Computed values

According to r²SCAN+rVV10, tetragonal AuNaBr<sub>4</sub> (space group I4/mcm, #140) has a principal EFG component V<sub>zz</sub> at Br of 59.36 10²¹ V/m², a η<sub>Q</sub>(Br) of 0.22, a bromine-79 nuclear quadrupole resonance (NQR) frequency of 223.3 MHz and a C<sub>Q</sub>(⁷⁹Br) of 443.1 MHz.